Calculated properties

At the DFT-PBEsol level, Al1 Au1 Cu1 Zr1 [F-43m] shows a N(E) within ~0.2 eV of E_F of 0.350 states/eV per atom, a mean Fermi speed of 6.426 10⁵ m/s, a VRH shear modulus G of 28.42 GPa, an E_Hill of 80.10 GPa, a second-order elastic constant C11 of 167.0 GPa and a second-order elastic constant C12 of 137.5 GPa.
According to DFT (LDA), Ag3 Co2 Cu3 [Amm2] has a N(E) within ~0.2 eV of E_F of 1.051 states/eV per atom, a DOS spin polarization near E_F of -70.51 % and a maximum local spin moment of 1.364 μB.
According to DFT-PBEsol, a (0001) surface slab of Ti1 Zn3 (thickness ≈ 8 Å, Ag substituted for the outermost Zn) has a N(E) within ~0.2 eV of E_F of 0.793 states/eV per atom.
According to DFT (LDA), orthorhombic platinum monosilicide has a N(E) within ~0.2 eV of E_F of 0.244 states/eV per atom.